Q: What does Stillinger-Weber (force field) give for Cd$_{3}$HgSeTe$_{3}$ (space group R3m, No. 160)?
A: The minimum optical phonon frequency ω$_{min}$ at the Γ point (imaginary modes negative) is 33.12 cm-1.